{"compound": "tetragonal AuCo2Zr3", "space_group": "#123", "method": "r²SCAN", "sizes of spin moments (with spin-orbit coupling, Co) [μB]": 1.57}
{"compound": "CrSn3Br2Cl6", "space_group": "C2/m", "method": "r2SCAN+U+rVV10", "sizes of spin moments (with spin-orbit coupling, Cr) [μB]": 3.45}
{"compound": "orthorhombic NiNpSn", "space_group": "#62", "method": "r²SCAN", "sizes of spin moments (with spin-orbit coupling, Np) [μB]": 3.48}
{"compound": "trigonal O9Pu2Rb3Tl", "space_group": "#164", "method": "r²SCAN", "sizes of spin moments (with spin-orbit coupling, Pu) [μB]": 1.18}